DFT results

Ti3N2 (R-3c) by DFT-r2SCAN => conventional cell volume (hexagonal axes, 30 atoms) 333.6 Å³
orthorhombic lanthanum silver silicide La2AgSi (#47) by MS-B86bl => conventional cell volume (Z = 1) 105.1 Å³, volume per atom 26.28 Å³
Ca3Ga4 (Immm) by DFT-r2SCAN => conventional cell volume 345.4 Å³, number of formula units Z 2, volume per atom 24.67 Å³
Ag2HgIn (Pmmn) by r²SCAN+rVV10 => conventional cell volume (8 atoms) 154.5 Å³
monoclinic SiPSe3 (#14) by PET-OMAD-S (machine-learned potential) => conventional cell volume (Z = 4) 469.1 Å³, volume per atom 23.45 Å³
cubic B4P3N (#215) by DFT-PBEsol => conventional cell volume 80.23 Å³, number of formula units Z 1, volume per atom 10.03 Å³
rhombohedral Zn7Se6Te (#160) by Stillinger-Weber (force field) => conventional cell volume (hexagonal axes) 995.3 Å³, number of atoms in the cell 42
tetragonal lead manganese technetium oxide PbMnTc2O6 (#105) by r²SCAN+U => conventional cell volume 470.4 Å³, number of formula units Z 4
Sn3P4 (P-43m) by DFT-r2SCAN => conventional cell volume 176.7 Å³, number of formula units Z 1, volume per atom 25.25 Å³
tetragonal InAl4PSb4 (#82) by PET-MAD-S 1.6 (machine-learned potential) => conventional cell volume (20 atoms) 565.6 Å³, volume per atom 28.28 Å³
AgIn(SeO3)2 (Pnma) by DFT-r2SCAN => conventional cell volume 583.2 Å³, number of atoms in the cell 40, volume per atom 14.58 Å³
BaFe2P4O14 (C2/c) by DFT-PBEsol (remark: not the ground state) => conventional cell volume (84 atoms) 1058 Å³
orthorhombic magnesium scandium tantalum sulfide MgSc2TaS6 (#74) by r²SCAN+rVV10 => conventional cell volume (Z = 8) 1697 Å³, volume per atom 21.21 Å³
rhombohedral nickel copper thallium arsenide NiCu3TlAs10 (#160) by DFT-PBE => conventional cell volume (hexagonal axes, Z = 3) 1029 Å³
orthorhombic strontium osmium oxide Sr2OsO5 (#62) by DFT-r2SCAN => conventional cell volume (32 atoms) 432.3 Å³
Na2InAlSe4 (I-4) by N12-SX => conventional cell volume 453.6 Å³, number of atoms in the cell 16, volume per atom 28.35 Å³
rhombohedral VSn2S3Se3 (#146) by HSE06+D3(BJ) => conventional cell volume (hexagonal axes) 584.6 Å³, number of formula units Z 3
hexagonal intermetallic LaPt5 (#191) by SevenNet-0 (machine-learned potential) => conventional cell volume 114.7 Å³, number of formula units Z 1, volume per atom 19.12 Å³
rhombohedral Cd2Pb2SeTe3 (#160) by PBEsol0+SOC => conventional cell volume (hexagonal axes) 901.7 Å³, number of formula units Z 3, volume per atom 37.57 Å³
tetragonal Pb2SnSe2Te (#139) by PET-MAD-S 1.6 (machine-learned potential) => conventional cell volume (12 atoms) 366.8 Å³
RbGeH3 (R3m) by DFT-HSE06 => conventional cell volume (hexagonal axes) 284.5 Å³, number of atoms in the cell 15, volume per atom 18.97 Å³
monoclinic HfSi3Se8 (#12) by SevenNet-l3i5 (machine-learned potential) => conventional cell volume 544.8 Å³, number of atoms in the cell 24
SnGeSe2S2 (P1) by r²SCAN+D3(BJ) => conventional cell volume 333.5 Å³, number of atoms in the cell 12
CoCuAl3 (I4mm) by DFT-r2SCAN (remark: doubtful: a missing or small moment may come from starting with too little spin, or none) => conventional cell volume 128.2 Å³, number of formula units Z 2